DFT results

InRh$_{2}$Fe [Fm$\bar{3}$m]
functional: r2SCAN
net magnetic moment μ: 1.12 μ_B/atom

Mo$_{3}$WBi$_{12}$Te$_{2}$O$_{36}$ [P1]
functional: PBEsol
net magnetic moment μ: 0.00 μ_B/atom

CoGaAl2 [P-3m1]
functional: r2SCAN
net magnetic moment μ: 0.09 μ_B/atom

NpCu$_{2}$Br$_{6}$ [P2$_{1}$/c]
functional: r2SCAN+U+rVV10
net magnetic moment μ: 0.00 μ_B/atom

IrRuCoNb [Pmmm]
functional: r2SCAN
net magnetic moment μ: 0.00 μ_B/atom

BaNa$_{2}$Rb$_{2}$F$_{7}$ [C2/m]
functional: r2SCAN
net magnetic moment μ: 0.08 μ_B/atom

Co4GeAs3 [Pm]
functional: r2SCAN
remark: the magnetic order is undecided
net magnetic moment μ: 0.06 μ_B/atom

CrPSe [P2$_{1}$3]
functional: r2SCAN
net magnetic moment μ: 1.00 μ_B/atom

PbCs$_{2}$O$_{3}$ [Cmcm]
functional: r2SCAN+rVV10
net magnetic moment μ: 0.00 μ_B/atom

AuTi [P4/mmm]
functional: r2SCAN
net magnetic moment μ: 0.00 μ_B/atom

MoTiF$_{8}$ [P$\bar{3}$]
functional: r2SCAN+U+rVV10
remark: the magnetic order is undecided
net magnetic moment μ: 0.07 μ_B/atom

Am$_{4}$YN$_{5}$ [I4/m]
functional: r2SCAN
net magnetic moment μ: 2.40 μ_B/atom

Zn$_{3}$CuO$_{4}$ [Pc]
functional: r2SCAN+U+rVV10
remark: the magnetic order is undecided
net magnetic moment μ: 0.00 μ_B/atom

IrGaCaO$_{6}$ [P$\bar{3}$1c]
functional: r2SCAN
net magnetic moment μ: 0.00 μ_B/atom

3R-NbS2 [R3m]
functional: r2SCAN+rVV10
net magnetic moment μ: 0.00 μ_B/atom

NiAl3O4(OH)4 [Pmn21]
functional: r2SCAN+U
net magnetic moment μ: 0.06 μ_B/atom

SnPtSc$_{2}$ [P2$_{1}$/m]
functional: r2SCAN+rVV10
net magnetic moment μ: 0.00 μ_B/atom

Cu$_{6}$NaO$_{8}$ [Fm$\bar{3}$m]
functional: r2SCAN
net magnetic moment μ: 0.20 μ_B/atom

Np$_{2}$PdRbSe$_{4}$ [Cmcm]
functional: r2SCAN+rVV10
net magnetic moment μ: 0.90 μ_B/atom

Sn$_{2}$Y$_{3}$SbTe$_{8}$ [C2/m]
functional: r2SCAN+rVV10
net magnetic moment μ: 0.00 μ_B/atom

FeNaSe$_{3}$ [R$\bar{3}$]
functional: LMBJ
net magnetic moment μ: 0.00 μ_B/atom

GaRh$_{6}$Cr [P4/mmm]
functional: r2SCAN
net magnetic moment μ: 0.00 μ_B/atom

Zr2VTa [R-3m]
functional: optB86b-vdW
remark: not the ground state
net magnetic moment μ: 0.00 μ_B/atom

V3B8 [P6/mmm]
functional: PBEsol
net magnetic moment μ: 0.00 μ_B/atom